{"compound": "orthorhombic SrLaCu4", "space_group": "No. 47", "method": "r²SCAN", "energy above hull [meV/atom]": 39, "cohesive energy [eV/atom]": 3.65, "states at Fermi level [per eV per atom]": 0.65, "unenhanced Sommerfeld coefficient [mJ/(mol K²)]": 9.12, "density [g/cm³]": 6.25}
{"compound": "rhombohedral Ni2PdSn4", "space_group": "No. 166", "method": "r²SCAN", "energy above hull [meV/atom]": 2, "cohesive energy [eV/atom]": 4.04, "states at Fermi level [per eV per atom]": 0.31, "unenhanced Sommerfeld coefficient [mJ/(mol K²)]": 5.18, "density [g/cm³]": 8.69, "formation energy with spin-orbit coupling [eV/atom]": -0.258}
{"compound": "tetragonal Zr2Nb", "space_group": "No. 139", "method": "PBEsol+DMFT", "electronic heat capacity coefficient γ [mJ/(mol K²)]": 12.579}
{"compound": "orthorhombic Cu2Si", "space_group": "No. 65", "method": "r²SCAN", "energy above hull [meV/atom]": 105, "cohesive energy [eV/atom]": 4.11, "states at Fermi level [per eV per atom]": 0.26, "unenhanced Sommerfeld coefficient [mJ/(mol K²)]": 1.80, "density [g/cm³]": 7.21}
{"compound": "orthorhombic Sc6Ag5Zn", "space_group": "No. 71", "method": "r²SCAN", "energy above hull [meV/atom]": 3, "cohesive energy [eV/atom]": 3.62, "states at Fermi level [per eV per atom]": 0.66, "unenhanced Sommerfeld coefficient [mJ/(mol K²)]": 18.7, "density [g/cm³]": 6.14}
{"compound": "Ca3Sc2ZrAs6", "space_group": "C2/m", "method": "r²SCAN", "energy above hull [meV/atom]": 69, "cohesive energy [eV/atom]": 4.46, "states at Fermi level [per eV per atom]": 0.36, "unenhanced Sommerfeld coefficient [mJ/(mol K²)]": 10.2, "density [g/cm³]": 4.46}
{"compound": "Ag6MoF12", "space_group": "R-3", "method": "r²SCAN", "energy above hull [meV/atom]": 61, "cohesive energy [eV/atom]": 3.42, "states at Fermi level [per eV per atom]": 0.39, "unenhanced Sommerfeld coefficient [mJ/(mol K²)]": 17.3, "density [g/cm³]": 5.42}
{"compound": "cubic TiMnCoGa", "space_group": "No. 216", "method": "r²SCAN", "energy above hull [meV/atom]": 100, "cohesive energy [eV/atom]": 4.18, "states at Fermi level [per eV per atom]": 0.81, "unenhanced Sommerfeld coefficient [mJ/(mol K²)]": 7.64, "density [g/cm³]": 7.12}